Compound, Space group, Method, ε_2^inter(0.5 eV), ε_2^inter(0.75 eV), ε_2^inter(1 eV), ε_2^inter(1.25 eV), ε_2^inter(1.5 eV), ε_2^inter(2 eV)
Sc3ON2, Immm, r2SCAN, 5.7, 1.7, 1.0, 0.62, 0.43, 0.34